Simulation summary

When cubic AlP(110) deposited on tetragonal CaMoO4(001) is calculated with r²SCAN+rVV10 with HSE06 band edges, the hole barrier from the film into the substrate is 3.14 eV and the electron barrier from the substrate into the film is 0.590 eV.
When cubic lithium antimonide (+1% (001) biaxial strain) is calculated with r²SCAN, the total energy per atom referenced to zero strain is 0.408 meV/atom and the average in-plane normal stress (+ tensile, − compressive) is 0.487 GPa.
When LiMn2P3O10 (P21/m, #11) is calculated with r²SCAN+U, the electron effective mass perpendicular to the ab plane is 0.48 m₀, the electron m* (∥ b) is 0.53 m₀ and the conduction-band effective mass along a is 0.55 m₀.
When Pb4Se3Te (R3m) is calculated with HSE06, the computed minimum direct band gap is 1.736 eV.